First-principles data

| compound | symmetry | functional | result |
|---|---|---|---|
| Ti6MoCu | Pmmm | HISS | cell volume V 128.9 Å³; number of atoms in the cell 8; volume per atom 16.11 Å³ |
| tetragonal calcium titanate perovskite | - | WC | cell volume V (Z = 4) 222.6 Å³; volume per atom 11.13 Å³ |
| PdCo2Pt5Ni2 | P2/m | r²SCAN | cell volume V (Z = 1) 136.7 Å³ |
| CeMo2SbO9 | C2/c | r2SCAN+U | cell volume V 1748 Å³; number of atoms in the cell 104; volume per atom 16.81 Å³ |
| Cs2P4O11 | C2 | r²SCAN | cell volume V 602.1 Å³; number of atoms in the cell 34; volume per atom 17.71 Å³ |
| Cs2ZnCl4 | Pnma | r2SCAN+rVV10 | cell volume V 897.4 Å³; number of formula units Z 4 |
| LiZrRuBi | F-43m | vdW-DF-cx | cell volume V 279.7 Å³; number of atoms in the cell 16; volume per atom 17.48 Å³ |
| Li2ErSbS4 | P2/m | r²SCAN | cell volume V 161.8 Å³; number of atoms in the cell 8; volume per atom 20.22 Å³ |
| Ba2YZrO6 | C2/m | PBEsol | cell volume V 310.2 Å³; number of atoms in the cell 20; volume per atom 15.51 Å³ |
| GeSi2O6 | C222 | r²SCAN | cell volume V 260.7 Å³; number of atoms in the cell 18; volume per atom 14.48 Å³ |
| Y2MnMoO6 | P21/c | r2SCAN+U | cell volume V 243.8 Å³; number of formula units Z 2 |
| BePb3S4 | I-42m | vdW-DF2 | cell volume V 494.6 Å³; number of atoms in the cell 16; volume per atom 30.91 Å³ |